Simulation summary

Calculations on the (001) surface of HfGeO4 in I41/a with band alignment in G0W0 (on r2SCAN's bands) yield an ionisation energy of the most stable surface (G₀W₀) of 9.38 eV and an EA (G0W0, most stable surface) of 2.47 eV.